Ga$_6$P$_2$As$_3$Sb (space group No. 115), under biaxial strain of +1% in the (001) plane; SevenNet-0 (machine-learned potential) (remark: without LO-TO splitting); top optical phonon 319 cm-1
CuAu$_6$Al intermetallic (space group No. 139); r²SCAN; states at the Fermi level per eV per atom of its element (Cu 3d) 0.079; states at the Fermi level per eV per atom of its element (Au 5d) 0.072; states at the Fermi level per eV per atom of its element (Al 3p) 0.35
sodium lithium tin sulfide (NaLiSn$_2$S$_4$) (space group No. 42); r²SCAN; interband ε2 (0.5 eV) 11; interband ε2 (0.75 eV) 2.1; interband ε2 (1 eV) 0.80; interband ε2 (1.25 eV) 0.48; interband ε2 (1.5 eV) 1.0; interband ε2 (2 eV) 1.6
NaScBr3 (space group P-1); r²SCAN+rVV10; net moment 0.00 μB/atom
K$_3$ClBr$_2$ (space group No. 164), at 0.5 GPa; r²SCAN; lowest optical phonon at the zone centre (negative if imaginary) 62.29 cm⁻¹; mean electronic relative permittivity 2.416; long-wavelength refractive index (mean over directions) 1.554; birefringence (extraordinary less ordinary index) -0.002
TlCaCl3 (space group Cmcm); r²SCAN+rVV10; electrons per atom (filled shells, Tl 6s) 1.9; band centre from the valence band top (filled shells, Tl 6s) -2.74 eV; electrons per atom (filled shells, Tl 6p) 0.8; electrons per atom (filled shells, Cl 3p) 5.7; band centre from the valence band top (filled shells, Cl 3p) -1.69 eV
Ta2PtSe4S2 (space group C2/m); r²SCAN+rVV10; mean interband ε2 from 800 to 2500 nm 3.9
rubidium copper vanadium sulfide (RbCu$_2$VS$_4$) (space group No. 40), N substitutional on S, at (0.25, 0.3, 0.51) on the 4b Wyckoff position; r²SCAN with HSE06 band edges; unpaired electrons (charge 0) 1; unpaired electrons (charge -1) 0.00
marcasite-type RuSb2 (space group Pnnm), electrons; r²SCAN + SOC (remark: The undoped crystal's own electrons and holes change the coefficient by 10 μV/K or more up to 10¹⁹ per cm³ at 300 K, up to 10²⁰ at 600 K and up to 10²⁰ at 900 K, and the second set's often at heavier doping and lower temperature too. Those values, of which some even have their sign reversed, hang on the gap, and on giving electrons and holes the same relaxation time. HSE06 gives these bands a gap of 0.52 eV); Seebeck coefficient at 600 K (doping 1e+18 per cm³) 72 μV/K; Seebeck coefficient at 600 K (doping 1e+19 per cm³) -17 μV/K; Seebeck coefficient at 600 K (doping 1e+20 per cm³) -213 μV/K; Seebeck coefficient at 600 K (doping 1e+21 per cm³) -91 μV/K
Y$_2$C (0001)/CaSc$_2$O$_4$ (100) interface; r²SCAN+rVV10; shortest distance across 2.24 Å; interface dipole 2.44 eV
R-3m KPrO2(0001) on P63/mmc MoTe2(0001); r²SCAN+rVV10; work of separation 0.282 J/m²; shortest distance across 3.71 Å; interface dipole -2.47 eV
barium silver telluride (BaAg$_2$Te$_2$) (space group No. 139); HSE06; theoretical least direct gap 1.48 eV; theoretical band gap with spin-orbit coupling 1.26 eV; theoretical least direct gap with spin-orbit coupling 1.26 eV
sodium manganese tantalum selenide (Na$_3$Mn$_2$TaSe$_6$) (space group No. 12); HSE06; theoretical band gap 1.12 eV
Al$_2$CaSi$_6$O$_{16}$ (space group No. 1); HSE06; theoretical band gap 6.40 eV
Ba3Rh4Ge16 (space group I4/mmm); r²SCAN; interband ε2 (3 eV) 15; interband ε2 (5 eV) 9.1
calcium gallium antimonide (Ca$_5$Ga$_2$Sb$_6$) (space group No. 55), (010) surface, terminated by Sb over Sb and Ca, from the bulk band edges; r²SCAN+rVV10; surface electron affinity 3.79 eV
RbHf4B2BiSe2 (space group P63/mmc); r²SCAN+rVV10; energy of formation -0.98 eV/atom
CdLiSBr (space group No. 156); r²SCAN+rVV10; electron mass (in the ab plane) 0.20 m_e; electron mass (along c) 0.36 m_e
C$_{18}$H$_{14}$Cl$_2$CoN$_2$ (space group No. 13); r²SCAN+rVV10; net moment 0.00 μB/atom
niobium selenide (Nb$_3$Se$_4$) (space group No. 176); r²SCAN; plasma energy 1.7 eV; root mean square Fermi speed 0.21 ×10⁶ m/s; states of both spins at Fermi level 0.58 per eV per atom; electron phonon coupling lambda 0.71; transport electron phonon coupling 1.11; phonon energy below which half of the transport coupling lies 14 meV
ordered ZnTe$_{0.75}$Se$_{0.25}$ (space group No. 166); sX-LDA (remark: doubtful: it includes the strain energy of another functional's geometry); energy of mixing from ZnTe and ZnSe in the R-3m structure 7.481 meV/atom
B2 MnPd (space group Pm-3m), +3.6% shear strain between [110] and [001]; r²SCAN (remark: not the ground state); density of states within about 0.2 eV of the Fermi level 0.508 states/eV per atom; spin polarisation near the Fermi level -45.83 %; largest spin moment on one atom 4.227 μB; energy relative to the unstrained cell 4.856 meV/atom; shear stress 2.850 GPa; vs experiment: unstrained MnPd (P4/mmm): ordered moment = 4.4 μB (for Mn, neutron diffraction)
tin cadmium selenide (Sn$_5$CdSe$_6$) (space group No. 12), fixed Sn$_5$GeSe$_6$ cell; r²SCAN; theoretical band gap 0.19 eV
lithium magnesium vanadium oxide (Li$_2$MgVO$_4$) (space group No. 10); r²SCAN+U; energy above hull 43 meV/atom; density 3.61 g/cm³